Q: What does DFT-HSE06 give for O6TiV2 (C2/m)?
A: The calculated minimum direct band gap is 2.26 eV.

Task: estimate the DFT-r2SCAN result for S8Ta4Ti (P63/mmc).
Answer: 3d-projected electron count per Ti site in the occupied bands 2.7, barycentre of the filled part of the Ti 3d band referenced to the Fermi energy -2.82 eV, 5d-projected electron count per Ta site in the occupied bands 4.0, 3p-projected electron count per S site in the occupied bands 4.5 and barycentre of the filled part of the S 3p band referenced to the Fermi energy -4.15 eV